{"compound": "intermetallic FeCo6", "space_group": "No. 139", "method": "DFT-r2SCAN", "unit cell volume (14 atoms) [Å³]": 155.3}
{"compound": "Ba3FeSbO7", "space_group": "No. 107", "method": "r2SCAN+U", "unit cell volume [Å³]": 362.6, "number of atoms in the cell": 24}
{"compound": "SnCGeSi5", "space_group": "No. 25", "method": "mBEEF", "unit cell volume (8 atoms) [Å³]": 151.6}
{"compound": "Hf2TiAl3", "space_group": "P63/mmc", "method": "DFT-PBEsol", "unit cell volume [Å³]": 211.7, "number of atoms in the cell": 12}
{"compound": "LiAgPb2Cl6 (lithium silver lead chloride)", "space_group": "No. 146", "method": "DFT-r2SCAN", "unit cell volume (hexagonal axes) [Å³]": 795.1, "number of formula units Z": 3, "volume per atom [Å³]": 26.50}
{"compound": "In2AlP2Sb", "space_group": "P3m1", "method": "MACE-MPA-0 (machine-learned potential)", "unit cell volume (Z = 1) [Å³]": 163.2, "volume per atom [Å³]": 27.21}
{"compound": "Be2CdZn2Se5 (beryllium cadmium zinc selenide)", "space_group": "No. 160", "method": "SevenNet-l3i5 (machine-learned potential)", "unit cell volume (hexagonal axes, 30 atoms) [Å³]": 669.1, "volume per atom [Å³]": 22.30}
{"compound": "intermetallic LiPd2Ag3", "space_group": "No. 65", "method": "DFT-r2SCAN", "unit cell volume (Z = 2) [Å³]": 189.2}
{"compound": "Ba2SrTi3O9 (barium strontium titanium oxide)", "space_group": "No. 123", "method": "PET-OMat-S (machine-learned potential)", "unit cell volume [Å³]": 192.5, "number of formula units Z": 1}
{"compound": "BaMgAg2Al2", "space_group": "P-3m1", "method": "PET-MAD-S 1.6 (machine-learned potential)", "unit cell volume [Å³]": 143.7, "number of formula units Z": 1, "volume per atom [Å³]": 23.95}
{"compound": "4H-germanium", "space_group": "No. 194", "method": "PET-OMAD-S (machine-learned potential)", "unit cell volume [Å³]": 182.3, "number of atoms in the cell": 8}
{"compound": "intermetallic TmAu2", "space_group": "No. 139", "method": "AM05", "unit cell volume [Å³]": 116.8, "number of formula units Z": 2, "volume per atom [Å³]": 19.46}
{"compound": "Ga5Al3As8 (gallium aluminum arsenide)", "space_group": "No. 38", "method": "PET-OMAD-S (machine-learned potential)", "unit cell volume [Å³]": 729.6, "number of atoms in the cell": 32}
{"compound": "intermetallic NiAgIn", "space_group": "No. 156", "method": "SevenNet-0 (machine-learned potential)", "unit cell volume [Å³]": 98.87, "number of formula units Z": 2}
{"compound": "Ag2ZnBr2Cl2", "space_group": "Pmn21", "method": "r2SCAN+rVV10", "unit cell volume [Å³]": 363.3, "number of atoms in the cell": 14, "volume per atom [Å³]": 25.95}
{"compound": "NaB13C2", "space_group": "No. 74", "method": "DFT-r2SCAN", "unit cell volume [Å³]": 498.6, "number of formula units Z": 4}
{"compound": "Mg4Ru2O9 (magnesium ruthenium oxide)", "space_group": "No. 165", "method": "DFT-r2SCAN", "unit cell volume [Å³]": 312.9, "number of atoms in the cell": 30}
{"compound": "TaNbS (tantalum niobium sulfide)", "space_group": "No. 129", "method": "DFT-r2SCAN", "unit cell volume [Å³]": 103.8, "number of atoms in the cell": 6, "volume per atom [Å³]": 17.30}
{"compound": "intermetallic CoNiAl6", "space_group": "No. 187", "method": "DFT-PBEsol", "unit cell volume (8 atoms) [Å³]": 111.6, "volume per atom [Å³]": 13.95}
{"compound": "Pt2GeSi", "space_group": "No. 31", "method": "PET-OMAD-S (machine-learned potential)", "unit cell volume [Å³]": 124.0, "number of formula units Z": 2}
{"compound": "K3Ag2AuAs2 (potassium silver gold arsenide)", "space_group": "No. 11", "method": "DFT-r2SCAN", "unit cell volume (16 atoms) [Å³]": 442.0, "volume per atom [Å³]": 27.63}
{"compound": "intermetallic YAuAgAl", "space_group": "No. 216", "method": "DFT-PBEsol", "unit cell volume [Å³]": 304.5, "number of formula units Z": 4}
{"compound": "AmSiBO5", "space_group": "No. 144", "method": "DFT-r2SCAN", "unit cell volume (24 atoms) [Å³]": 266.2}
{"compound": "Ac2H3As3O9", "space_group": "No. 62", "method": "DFT-r2SCAN", "unit cell volume (Z = 4) [Å³]": 979.9}